Calculated properties

ZrWCO [R3m], Nb_Zr, site fraction 1/7 | PET-MAD-S 1.6 (machine-learned potential) | substitution energy 0.93 eV
Li₃PSe₄ (lithium tetraselenophosphate) [I4̄2m], Pb_Li (site 2 of 2), site fraction 1/12 | DFT (PBE) | substitution energy 2.65 eV
K₃GaO₃ [C2/m], Sr_K (6-fold site), site fraction 1/12 | PBE+D3(BJ) | substitution energy -0.06 eV
GeSb₂Se₂Te₂ [R3m], Zn_Sb (site 2 of 2), site fraction 1/8 | rev-vdW-DF2 | substitution energy -0.36 eV
PtSSe [P3m1], Bi_Pt (next to 6 Se), site fraction 1/8 | PBE+D3(BJ) | substitution energy 1.23 eV
tetragonal cesium superoxide, Ba_Cs, site fraction 1/8 | DFT (PBE) (remark: doubtful) | substitution energy -3.06 eV
Ge₃Si₃N₈ [P31c], Sb_Si, site fraction 1/6 | DFT (PBE) | substitution energy 6.08 eV
ZnTe (zinc telluride) [F4̄3m], As_Te, site fraction 1/16 | DFT (PBEsol) (remark: doubtful) | substitution energy 1.07 eV
β-Zr₂N₂S, As_S, site fraction 1/6 | DFT (PBE) (remark: doubtful: it includes the strain energy of another functional's geometry) | substitution energy 2.65 eV
ScAlAs₂ [R3̄m], Zn_Al, site fraction 1/7 | vdW-DF (remark: doubtful: it includes the strain energy of another functional's geometry) | substitution energy 0.59 eV
HfSnS₄ [Imma], Sb_S (next to 1 Hf and 2 Sn), site fraction 1/16 | DFT (PBE) | substitution energy 1.03 eV
Ca₂NH (calcium nitride hydride) [P3̄m1], Si_N, site fraction 1/9 | SevenNet-l3i5 (machine-learned potential) | substitution energy 3.47 eV